Simulation summary

When Ta$_{2}$NbRh$_{3}$ (P4/mmm, no. 123) is calculated with DFT (r2SCAN), the average QTAIM atomic volume of Ta is 13.7 Å3, the average QTAIM atomic volume of Nb is 13.8 Å3 and the average QTAIM atomic volume of Rh is 17.5 Å3. When interstitial H in AgAuO2 (P21/c) is calculated with hybrid DFT (HSE06), the (+1/0) charge transition level above the VBM is 1.73 eV and the (+1/0) charge transition level below the CBM is 0.08 eV. We ran r2SCAN+rVV10 on C7H8N4 (P21212) and found that its shear modulus μ is 3.6 GPa, its elastic modulus is 10.0 GPa, its negative ratio of transverse to axial strain is 0.37, its density ρ is 1.46 g/cm3, its K is 12.0 GPa and its universal anisotropy factor A$_{U}$ is 3.6. When BaPt$_{2}$Al (Pmmn, no. 59) is calculated with DFT (r2SCAN), the bare conduction-electron plasma energy E$_{p}$ is 4.32 eV, the lowest bare plasma energy over all polarisations is 1.61 eV, the lowest plasmon frequency is 10.93 eV, the −ε$_{1}$/ε$_{2}$ at 633 nm is 0.28, the solar absorptivity of the opaque material is 46 % and the light transmittance τ$_{v}$ of a 10 nm layer is 34 %. When Rb$_{3}$(AsF$_{6}$)Cl$_{2}$ (C2/m, no. 12) is calculated with hybrid DFT (HSE06), the theoretical smallest valence-to-conduction band separation at the same k-point is 4.96 eV and the theoretical energy gap including spin-orbit interaction is 4.95 eV. We ran DFT (r2SCAN) on CaMgP2O7 (P-1) and found that its E above hull is 0.0 meV atom⁻¹, its crystal binding energy relative to isolated atoms is 5.66 eV atom⁻¹ and its density ρ is 3.14 g/cm3. When HfZrN$_{2}$ (P4/mmm, no. 123) is calculated with rSCAN, the heat of formation is -2.00 eV atom⁻¹. When Mg3(SO4)2(OH)2 (P43212) is calculated with hybrid DFT (HSE06), the theoretical smallest valence-to-conduction band separation at the same k-point is 7.84 eV and the theoretical energy gap including spin-orbit interaction is 7.77 eV. We ran r2SCAN+rVV10 on Fm-3m CoO(100) on P-4m2 AlInAs2(001) [zincblende (100)] and found that its W$_{sep}$ is 0.96 J/m², its smallest cross-interface atomic separation is 2.22 Å and its dipole potential step across the interface is -0.52 eV. When holes in AlVMoO$_{7}$ (Pnma, no. 62) is calculated with r2SCAN+SOC, the thermoelectric power at 600 K and a carrier density of 1e+18 cm⁻³ is 766 μV/K, the thermoelectric power at 600 K and a carrier density of 1e+19 cm⁻³ is 568 μV/K, the thermoelectric power at 600 K and a carrier density of 1e+20 cm⁻³ is 370 μV/K and the thermoelectric power at 600 K and a carrier density of 1e+21 cm⁻³ is 178 μV/K. We ran DFT (r2SCAN) on Ni7Ir3 (C2/m) and found that its C44 is 144 GPa, its C55 is 82.9 GPa, its C66 is 137 GPa, its C15 is 28.6 GPa, its C25 is -1.1 GPa and its C35 is -29.0 GPa. We ran r2SCAN+rVV10 on C10H14Cu2N4O8 (P-1) and found that its E above hull is 220 meV atom⁻¹, its crystal binding energy relative to isolated atoms is 4.68 eV atom⁻¹ and its density ρ is 2.18 g/cm3. We ran r2SCAN+rVV10 on C$_{8}$H$_{5}$NO$_{8}$U (C2/c, no. 15) and found that its hole mass along an axis tilted 2° from [101] is 1.4 m_0, its m$_{h}$* along b is 4.8 m_0 and its hole mass along an axis tilted 8° from [10$\bar{1}$] is 31 m_0. We ran HSE06+SOC on holes in okayamalite (Ca$_{2}$SiB$_{2}$O$_{7}$) (remark: The holes are so heavy that they may hop rather than move in bands, which the calculation assumes) and found that its thermoelectric power at 300 K and a carrier density of 1e+18 cm⁻³ is 807 μV/K, its thermoelectric power at 300 K and a carrier density of 1e+19 cm⁻³ is 609 μV/K, its thermoelectric power at 300 K and a carrier density of 1e+20 cm⁻³ is 411 μV/K and its thermoelectric power at 300 K and a carrier density of 1e+21 cm⁻³ is 213 μV/K. We ran DFT (PBEsol) on Li$_{4}$Bi$_{2}$Al$_{2}$Se$_{3}$S$_{5}$ (P1, no. 1) and found that its theoretical band-gap energy is 1.21 eV. When Y$_{4}$SiSe$_{2}$S (P2/m, no. 10) is calculated with DFT (r2SCAN), the shear modulus μ is 52.0 GPa, the elastic modulus is 128 GPa, the negative ratio of transverse to axial strain is 0.23, the density ρ is 5.03 g/cm3, the K is 79.9 GPa and the universal anisotropy factor A$_{U}$ is 0.77.